{"formula": "C7H14AgF3O3S4Si(10-1)", "sg": "P21", "case": "F-terminated, with 2 H (out of H4F), half a plane of H2C4O2, O, H2F (out of H4F), SF, S, C and 2 H beneath", "xc": "r²SCAN+rVV10", "directionally averaged tensile surface stress [N/m]": 0.0}
{"formula": "YPd2In", "sg": "Fm-3m", "case": "(110) surface, ending in YPd2In over YPd2In", "xc": "r²SCAN", "directionally averaged tensile surface stress [N/m]": 2.0}
{"formula": "HfNbC2(10-11)", "sg": "R-3m", "case": "terminated by half a plane of Nb, with C beneath", "xc": "r²SCAN", "directionally averaged tensile surface stress [N/m]": 0.2}
{"formula": "InF2(11-1)", "sg": "C2/c", "case": "terminated by half a plane of In, with F beneath", "xc": "r²SCAN", "directionally averaged tensile surface stress [N/m]": 0.6}
{"formula": "MgNiIr(101)", "sg": "Imma", "case": "terminated by half a plane of Ni, with Mg beneath", "xc": "r²SCAN", "directionally averaged tensile surface stress [N/m]": 1.8}
{"formula": "TiCoAs(001)", "sg": "Pnma", "case": "Co-terminated, with As beneath", "xc": "r²SCAN", "directionally averaged tensile surface stress [N/m]": 2.4}
{"formula": "rocksalt europium(II) sulfide(111)", "case": "terminated by half a plane of Eu, with S beneath", "xc": "r²SCAN+rVV10", "directionally averaged tensile surface stress [N/m]": -0.3}
{"formula": "Zr5Ge3(10-11)", "sg": "P63/mcm", "case": "terminated by half a plane of Zr, with Ge beneath", "xc": "r²SCAN", "directionally averaged tensile surface stress [N/m]": 2.3}